Simulation summary

Task: estimate the r2SCAN+rVV10 result for AgHg<sub>8</sub>Cd<sub>7</sub>Se<sub>8</sub>S<sub>8</sub> [P1].
Answer: unit cell volume 855.7 Å³ and number of formula units Z 1

Task: estimate the PBE result for PbSnSeTe [P4/mmm].
Answer: unit cell volume (Z = 1) 128.8 Å³ and volume per atom 32.19 Å³

Task: estimate the r²SCAN result for chalcopyrite ZnGeSb<sub>2</sub>.
Answer: conventional cell volume (Z = 4) 455.2 Å³

Task: estimate the PET-OMat-S (machine-learned potential) result for YRu<sub>4</sub>Sn<sub>6</sub> [I-42m].
Answer: unit-cell volume 473.4 Å³ and number of formula units Z 2

Task: estimate the r2SCAN+rVV10 result for plumboselite (Pb<sub>3</sub>SeO<sub>5</sub>).
Answer: unit cell volume (Z = 4) 641.3 Å³

Q: What does r²SCAN give for Mg2Ir2SbAs [P-4m2]?
A: The unit cell volume is 113.2 Å³ and the number of atoms in the cell is 6.

Q: What does MEAM (force field) give for Pt3Cu [Cmmm]?
A: The cell volume V is 115.3 Å³ and the number of formula units Z is 2.

Q: What does optB88-vdW give for GeSi<sub>3</sub>C<sub>4</sub> [P3m1]?
A: The unit cell volume is 89.00 Å³ and the number of formula units Z is 1.

Q: What does r²SCAN give for AgCuNiO<sub>4</sub> [P2/m]?
A: The unit cell volume (7 atoms) is 86.24 Å³.

Q: What does optB86b-vdW give for ordered Hf<sub>0.5</sub>Ti<sub>0.5</sub>Si [Cmmm]?
A: The cell volume is 128.0 Å³ and the number of atoms in the cell is 8.

Q: What does PW91 give for wurtzite GaN [P63mc]?
A: The unit cell volume (Z = 2) is 48.42 Å³.

Task: estimate the PBE result for Zr<sub>2</sub>CN [Fmmm].
Answer: volume of the unit cell 811.2 Å³ and number of formula units Z 16

Q: What does r2SCAN+D3(BJ) give for HfZrPdS6 [P1]?
A: The volume of the conventional unit cell is 184.8 Å³ and the number of atoms in the cell is 9.

Task: estimate the PBEsol result for Nb<sub>4</sub>N<sub>5</sub> [I4/m].
Answer: unit-cell volume 198.5 Å³ and number of atoms in the cell 18

Task: estimate the r²SCAN result for scandium(III) oxide [Pna2<sub>1</sub>].
Answer: conventional cell volume 492.8 Å³, number of formula units Z 8 and volume per atom 12.32 Å³

Task: estimate the PET-OMat-S (machine-learned potential) result for Ti<sub>4</sub>AuC<sub>2</sub>Sb [P-6m2].
Answer: unit cell volume 116.6 Å³ and number of formula units Z 1

Task: estimate the PBEsol result for YScVAsO<sub>8</sub> [I-4m2].
Answer: conventional cell volume 296.8 Å³ and number of atoms in the cell 24

Q: What does r²SCAN give for MgOs<sub>2</sub>Si<sub>2</sub> [I4/mmm]?
A: The conventional cell volume is 158.9 Å³ and the number of atoms in the cell is 10.

Task: estimate the r²SCAN result for TiRh4Al3 [I4/mmm].
Answer: volume of the conventional unit cell (16 atoms) 217.8 Å³

Q: What does PBEsol give for TiRh<sub>2</sub>Au<sub>6</sub> [Immm]?
A: The volume of the unit cell (Z = 2) is 286.8 Å³.

Q: What does SevenNet-0 (machine-learned potential) give for V<sub>4</sub>C<sub>2</sub>AsCl [P-6m2]?
A: The unit-cell volume (8 atoms) is 100.6 Å³.

Q: What does SevenNet-l3i5 (machine-learned potential) give for K<sub>4</sub>Sn<sub>4</sub>As<sub>2</sub>SbP [Cm]?
A: The volume of the unit cell (24 atoms) is 804.0 Å³.

Q: What does PET-MAD-S 1.6 (machine-learned potential) give for Mg4Zn3CdSe8 [C2]?
A: The unit cell volume is 806.6 Å³, the number of formula units Z is 2 and the volume per atom is 25.21 Å³.

Q: What does r2SCAN+rVV10 give for In<sub>2</sub>Sn<sub>2</sub>S<sub>5</sub> [C2/m]?
A: The unit cell volume (Z = 4) is 909.0 Å³.

Q: What does PBEsol give for Ta<sub>2</sub>CrCu [Fm-3m]?
A: The unit cell volume is 233.1 Å³, the number of formula units Z is 4 and the volume per atom is 14.57 Å³.

Q: What does r²SCAN give for Hg4OTe3 [P3m1]?
A: The volume of the unit cell is 246.2 Å³ and the number of formula units Z is 1.

Q: What does r²SCAN give for niobium monoboride [I4<sub>1</sub>/amd]?
A: The cell volume V (16 atoms) is 182.7 Å³.

Task: estimate the PBE+U result for Heusler TmAu<sub>2</sub>In.
Answer: unit-cell volume 348.3 Å³ and number of atoms in the cell 16

Task: estimate the rVV10 result for C<sub>8</sub>H<sub>28</sub>F<sub>6</sub>N<sub>2</sub>O<sub>4</sub>V<sub>2</sub> [P-1].
Answer: cell volume 432.8 Å³ and number of atoms in the cell 50

Q: What does r2SCAN+D3(BJ) give for wurtzite cadmium(II) sulfide [P6<sub>3</sub>mc]?
A: The conventional cell volume (4 atoms) is 99.91 Å³.

Q: What does r²SCAN give for La<sub>2</sub>Ga<sub>2</sub>TeSe<sub>3</sub> [Pm]?
A: The cell volume is 208.6 Å³, the number of formula units Z is 1 and the volume per atom is 26.08 Å³.

Task: estimate the r²SCAN result for WPt<sub>5</sub> [P4/mmm].
Answer: cell volume V (Z = 1) 92.17 Å³